Computed values

According to r2SCAN, cubic B$_{6}$Fe$_{12}$Mg$_{3}$Ni$_{8}$ in Fm$\bar{3}$m, cubic has a formation energy of -0.2 eV per atom.

According to MACE-MPA-0 (machine-learned potential), rhombohedral HfO$_{3}$Zn in R3c, rhombohedral (remark: doubtful) has a volume of 12 Å³ per atom.

According to r2SCAN, monoclinic Eu$_{5}$Li$_{2}$O$_{8}$ in C2/m, monoclinic has a magnetisation of 1.83 T and a spin polarisation at Fermi level of 100 %.

According to r2SCAN, the (001) surface plane of tetragonal Mn$_{4}$Si$_{2}$Zr in P4$_{2}$/mnm, tetragonal has a surface energy of 2.1 J/m².